compound	method	remark	result
Sb₂Te(0001) [P3̄m1]/TiC(100) [Fm3̄m]	r2SCAN+rVV10	-	work of separation 0.57 J/m²; shortest distance across 2.31 Å; contact potential -0.40 eV
P4/mmm MnPt(001) on Fm-3m MgO(100)	r2SCAN+rVV10	this method failed a lab check: work of separation	work of separation 1.26 J/m²
Fe(110) on Si-ended La2SiO5(010) (X1 oxyorthosilicate structure)	r2SCAN+rVV10	this method failed a lab check: a work of adhesion's change between two substrates	work of separation 1.12 J/m²; work of adhesion (at most twice the metal's surface energy) 1.12 J/m²; contact angle 127 degrees
PtGe(011) [Pnma]/Nb₂O₅(100) [C2/c]	r2SCAN+rVV10	this method failed a lab check: work of separation	work of separation 0.69 J/m²
Au(100) [Fm3̄m]/TiAlN₂(001) [P4/mmm] [rock salt (100)], lattice match 2	r2SCAN+rVV10	-	work of separation 2.28 J/m²; shortest distance across 2.68 Å; contact potential 3.53 eV
SrAg₅(101̄0) [P6/mmm]/TiO₂(101) [I4₁/amd]	r2SCAN+rVV10	this method failed a lab check: work of separation	work of separation 1.34 J/m²
RuO₂(100) [P4₂/mnm]/Fe₄N(110) [Pm3̄m]	r2SCAN+rVV10	-	work of separation 3.26 J/m²; shortest distance across 1.82 Å
NaBr(100) [Fm3̄m]/ZnTe(110) [F4̄3m]	r2SCAN+rVV10	-	work of separation 0.232 J/m²; shortest distance across 2.76 Å; interface dipole -0.738 eV
Cr₂AlC(0001) [P6₃/mmc]/ScAl₃(111) [Pm3̄m]	r2SCAN+rVV10	-	work of separation 4.73 J/m²; shortest distance across 2.64 Å; contact potential 0.32 eV
TaN(101̄0) [P6̄2m]/TeO₂(110) [P4₁2₁2]	r2SCAN+rVV10	this method failed a lab check: work of separation	work of separation 3.20 J/m²
Mg₂NF(001) [I4₁/amd]/Ca₂Si(100) [Pnma]	r2SCAN+rVV10	-	work of separation 1.08 J/m²; shortest distance across 2.33 Å; interface dipole 0.23 eV
FePt(001) [P4/mmm]/BaTiO₃(112̄0) [R3m]	r2SCAN+rVV10	this method failed a lab check: work of separation	work of separation 1.19 J/m²
YSi₂(103) [I4₁/amd]/V₂MoO₈(100) [Cmm2]	r2SCAN+rVV10	this method failed a lab check: work of separation	work of separation 1.64 J/m²
interface between Cu(001) and SrO-terminated SrTiO₃(001)	r2SCAN+rVV10	this method failed a lab check: a work of adhesion's change between two substrates	work of separation 0.97 J/m²; work of adhesion (at most twice the metal's surface energy) 0.97 J/m²; contact angle 121 degrees
MgTa₂O₆(100) [P4₂/mnm]/CdO(100) [Fm3̄m]	r2SCAN+rVV10	-	work of separation 0.769 J/m²; shortest distance across 1.88 Å; interface dipole 2.63 eV
R-3m LaCuO2(01-12) on P4/nmm LaOF(100)	r2SCAN+rVV10	-	work of separation 0.74 J/m²; shortest distance across 2.43 Å; interface dipole 0.56 eV
Y₂MoO₆(100) [C2/c]/HfO₂(100) [P4₂/nmc]	r2SCAN+rVV10	-	work of separation 1.74 J/m²; shortest distance across 2.07 Å; interface dipole 0.48 eV
SiTe₂(101̄0) [P3̄m1]/Nb₄O₅(201) [P4₂/nmc]	r2SCAN+rVV10	-	work of separation 1.37 J/m²; shortest distance across 2.75 Å; contact potential 0.885 eV
TaSi₂(0001) [P6₄22]/Ag₂BaSnSe₄(010) [I222]	r2SCAN+rVV10	this method failed a lab check: work of separation	work of separation 1.27 J/m²
P-3m1 Sb2Te(0001) on Fd-3m LaMg2(111)	r2SCAN+rVV10	-	work of separation 1.61 J/m²; shortest distance across 2.98 Å; contact potential 0.88 eV
SnO(001) [P4/nmm]/CdS(100) [F4̄3m]	r2SCAN+rVV10	-	work of separation 0.293 J/m²; shortest distance across 3.09 Å; interface dipole -0.808 eV
LaLuO₃(100) [Pnma]/ZnGa₂O₄(110) [Fd3̄m]	r2SCAN+rVV10	-	work of separation 2.58 J/m²; shortest distance across 1.86 Å; interface dipole -1.88 eV
YSi₂(101̄0) [P6/mmm]/NiO(100) [Fm3̄m]	r2SCAN+rVV10	this method failed a lab check: work of separation	work of separation 1.69 J/m²
Hf₃AlN(001) [Cmcm]/Cs₂PtC₂(101̄0) [P3̄m1]	r2SCAN+rVV10	this method failed a lab check: work of separation	work of separation 0.944 J/m²
ScPO₄(100) [I4₁/amd]/MgTe₂O₅(110) [Pbcn]	r2SCAN+rVV10	-	work of separation 0.958 J/m²; shortest distance across 2.10 Å; interface dipole 0.567 eV
Mg(0001) [P6₃/mmc]/PdCoO₂(011̄2) [R3̄m]	r2SCAN+rVV10	-	work of separation 2.53 J/m²; shortest distance across 1.99 Å; contact potential -1.24 eV
TaO₂(100) [P4₂/mnm]/FeNi₃(111) [Pm3̄m]	r2SCAN+rVV10	-	work of separation 1.95 J/m²; shortest distance across 1.97 Å; contact potential -0.60 eV
ThSiO₄(100) [I4₁/amd]/CuGaS₂(101) [I4̄2d]	r2SCAN+rVV10	-	work of separation 0.623 J/m²; shortest distance across 1.88 Å; interface dipole -0.895 eV
interface between Al(001) and BaF₂(111)	r2SCAN+rVV10	this method failed a lab check: a work of adhesion's change between two substrates	work of separation 0.47 J/m²; work of adhesion (at most twice the metal's surface energy) 0.47 J/m²; contact angle 127 degrees
Sr₂GeSe₄(100) [Ama2]/Cu₂CdSiTe₄(110) [I4̄2m]	r2SCAN+rVV10	-	work of separation 0.56 J/m²; shortest distance across 2.31 Å; interface dipole -0.79 eV
Co₂Si(001) [Pnma]/W₅Si₃(110) [I4/mcm]	r2SCAN+rVV10	-	work of separation 4.55 J/m²; shortest distance across 2.16 Å; contact potential 0.05 eV
TaC(100) [Fm3̄m]/Pb(111) [Fm3̄m], lattice match 2	r2SCAN+rVV10	-	work of separation 1.07 J/m²; shortest distance across 2.69 Å; contact potential -0.0436 eV